Simulation summary

## NbNiCo<sub>4</sub> (F-43m)
HSEsol results
net magnetic moment μ: 1.13 μB per atom

## CuFeRhO4 (C2221)
r²SCAN+U results
net magnetic moment μ: 0.57 μB per atom

## LaCrC (P4/nmm)
r²SCAN+rVV10 results
net magnetic moment μ: 0.00 μB per atom

## 3R-TaS<sub>2</sub>
r²SCAN+rVV10 results
net magnetic moment μ: 0.00 μB per atom

## Rh<sub>2</sub>CrGa (I4/mmm)
r²SCAN results
net magnetic moment μ: 0.00 μB per atom

## TiGeF<sub>6</sub> (Fm-3m)
r²SCAN results
net magnetic moment μ: 0.00 μB per atom

## NaRuO<sub>3</sub> (P2<sub>1</sub>/m)
LDA results
net magnetic moment μ: 0.01 μB per atom

## Mg<sub>7</sub>MnO<sub>8</sub> (P4/mmm), under uniaxial strain of +1% in the [110] direction
GGA-PBEsol results
net magnetic moment μ: 0.31 μB per atom

## Zr<sub>8</sub>O<sub>15</sub> (P1)
r²SCAN results
net magnetic moment μ: 0.00 μB per atom

## CrCd<sub>8</sub>Ge<sub>7</sub>P<sub>16</sub> (I-4)
r²SCANh results
net magnetic moment μ: 0.06 μB per atom

## Ti<sub>11</sub>Ir<sub>4</sub>Ga<sub>9</sub> (Cmmm)
r²SCAN results
net magnetic moment μ: 0.00 μB per atom

## Sc<sub>5</sub>Ti<sub>4</sub>N<sub>7</sub> (Cm)
r²SCAN results
net magnetic moment μ: 0.00 μB per atom